Simulation summary

We ran r²SCAN on NaBC (space group P-6m2) and found that its unit cell volume is 28.45 Å³, its number of formula units Z is 1 and its volume per atom is 9.483 Å³.

We ran r²SCAN on Mo (space group Fddd) and found that its unit cell volume (8 atoms) is 127.8 Å³.

We ran r2SCAN+rVV10 on Li2PbSnBi6 (space group R3m) and found that its unit cell volume (hexagonal axes) is 937.8 Å³ and its number of atoms in the cell is 30.

When fluorite-type BiO2 is calculated with r²SCAN, the unit cell volume is 161.9 Å³ and the number of atoms in the cell is 12.

When KAg(SO4)2 (space group P-1) is calculated with r²SCAN, the unit cell volume is 170.3 Å³, the number of formula units Z is 1 and the volume per atom is 14.19 Å³.

When Mn8PoO16 (space group P-1) is calculated with r2SCAN+U, the unit cell volume (25 atoms) is 279.0 Å³.

We ran PET-MAD-S 1.6 (machine-learned potential) on RbTlGeCl5Br (space group Imm2) and found that its unit cell volume (18 atoms) is 499.6 Å³ and its volume per atom is 27.76 Å³.

We ran GGA-PBEsol on VPd3 (space group P63/mmc) and found that its unit cell volume (Z = 2) is 112.6 Å³ and its volume per atom is 14.08 Å³.

We ran r2SCAN+rVV10 on Ge2SSeTe2 (space group Pm) and found that its unit cell volume (6 atoms) is 171.1 Å³.

We ran GGA-PBEsol on MgHf3N (space group Pm-3m) and found that its unit cell volume is 86.30 Å³, its number of formula units Z is 1 and its volume per atom is 17.26 Å³.

When CsNiF6 (space group R-3) is calculated with r2SCAN+U, the unit cell volume (hexagonal axes) is 379.0 Å³ and the number of formula units Z is 3.

We ran r²SCAN on MnAu3 (space group I4/mmm) (remark: not the ground state) and found that its unit cell volume is 272.5 Å³ and its number of formula units Z is 4.

When LiMg15Al2Te18 (space group P-1) is calculated with r²SCAN, the unit cell volume is 2430 Å³ and the number of formula units Z is 2.

When KZnCl3 (space group Pm-3m) is calculated with HSE, the unit cell volume is 120.1 Å³ and the number of formula units Z is 1.

When Sc2TeO6 (space group P321) is calculated with r²SCAN, the unit cell volume is 319.7 Å³ and the number of formula units Z is 3.

When rhombohedral Al4C3 (space group R-3m) is calculated with GGA-PBEsol, the unit cell volume (hexagonal axes) is 241.2 Å³, the number of formula units Z is 3 and the volume per atom is 11.49 Å³.

When Cs2Mg5B4N8 (space group C2/c) is calculated with r²SCAN, the unit cell volume (76 atoms) is 1264 Å³.

When Ta2GaC MAX phase is calculated with GAM, the unit cell volume (Z = 2) is 112.2 Å³.

When TaN (space group P63/mmc) is calculated with PET-OMat-S (machine-learned potential), the unit cell volume is 43.66 Å³ and the number of atoms in the cell is 4.

When Ca2CoNaN (space group P4/mmm) is calculated with HSE, the unit cell volume is 96.85 Å³ and the number of atoms in the cell is 5.

When Ba2HoGaSe5 (space group P-1) is calculated with HSE, the unit cell volume (18 atoms) is 534.1 Å³.

We ran HSE on FeGeO3 clinopyroxene (space group C2/c) and found that its unit cell volume is 460.8 Å³ and its number of formula units Z is 8.

When LaScTa2O8 (space group P2) is calculated with HSE, the unit cell volume (12 atoms) is 153.7 Å³.

We ran PET-OMat-S+D3(BJ) (machine-learned potential) on Ga8Te2Se3S3 (space group P3m1) and found that its unit cell volume is 393.7 Å³ and its number of formula units Z is 1.

We ran r²SCAN on BiRhTe (space group P213) and found that its unit cell volume (12 atoms) is 283.2 Å³.

We ran PET-MAD-S 1.6 (machine-learned potential) on Hf3MoC4 (space group R-3m) and found that its unit cell volume (hexagonal axes, 24 atoms) is 283.6 Å³ and its volume per atom is 11.81 Å³.

When rock-salt MgSe (space group Fm-3m) is calculated with PET-OMAD-S (machine-learned potential), the unit cell volume is 161.6 Å³ and the number of formula units Z is 4.

We ran GGA-PBE on ordered Zr0.75Ti0.25 (space group Imm2) and found that its unit cell volume is 175.4 Å³, its number of atoms in the cell is 8 and its volume per atom is 21.93 Å³.

We ran GGA-PBEsol on InGa2Al3As6 (space group P3m1) and found that its unit cell volume is 283.3 Å³, its number of formula units Z is 1 and its volume per atom is 23.61 Å³.

We ran r2SCANh on EuZnGeS4 (space group Fddd) and found that its unit cell volume (224 atoms) is 5177 Å³ and its volume per atom is 23.11 Å³.

When Ni is calculated with RPBE, the unit cell volume (4 atoms) is 44.93 Å³ and the volume per atom is 11.23 Å³.

When SrGa2S4 (space group Fddd) is calculated with vdW-DF2, the unit cell volume (224 atoms) is 5737 Å³.